Formula	Symmetry	Functional	Result
Ti2MoAl	Fm-3m	r2SCAN meta-GGA	unit cell volume 254.1 Å³; number of atoms in the cell 16; volume per atom 15.88 Å³
MgSe4V2	P-3m1, No. 164	r2SCAN+rVV10	volume of the conventional unit cell (Z = 1) 145.2 Å³; volume per atom 20.74 Å³